NNbV (space group P4/nmm) by HSE06 (remark: without LO-TO splitting) -> top optical phonon 575 cm-1
hcp elemental ruthenium, -2% uniaxial strain along [1-100] by GFN1-xTB (tight binding) (remark: without LO-TO splitting) -> top optical phonon 194 cm-1
NaPZn (space group P$\bar{6}$m2) by MACE-MPA-0+D3(BJ) (machine-learned potential) (remark: without LO-TO splitting) -> top optical phonon 329 cm-1
CaO$_6$Pd$_2$Ra (space group P3m1) by r²SCAN (remark: without LO-TO splitting) -> top optical phonon 633 cm-1
BaMgTe$_2$ (space group R3m) by PBEsol (remark: without LO-TO splitting) -> top optical phonon 221 cm-1
calcium magnesium diphosphate (space group P$\bar{1}$) by r²SCAN (remark: without LO-TO splitting) -> top optical phonon 1185 cm-1
BiFO$_4$Te (space group C2/m) by r²SCAN (remark: has imaginary modes; without LO-TO splitting) -> top optical phonon 827 cm-1
PbTe$_4$Zn$_3$ (space group R3m) by MACE-MPA-0+D3(BJ) (machine-learned potential) (remark: without LO-TO splitting) -> top optical phonon 182 cm-1